DFT results

r2SCAN+rVV10 with HSE06 band edges gives tetragonal AgLaOS(001)/tetragonal AlGaAs2(001) [zincblende (100)] a valence offset (film less substrate) of -0.63 eV and a conduction offset (film less substrate) of 0.01 eV.
r2SCAN+rVV10 with HSE06 band edges predicts that Ruddlesden-Popper Ca3Ti2O7(100)/tetragonal BiOI(001) has a valence offset (film less substrate) of 1.31 eV.
r2SCAN+rVV10 with dielectric-dependent hybrid r2SCAN band edges predicts that tetragonal CuInSe2(110)/cubic InP(110) has a valence offset (film less substrate) of 0.29 eV.
r2SCAN+rVV10 with HSE06 band edges predicts that cubic SrF2(111)/tetragonal PtS(100) has a valence offset (film less substrate) of -5.17 eV and a conduction offset (film less substrate) of 2.33 eV.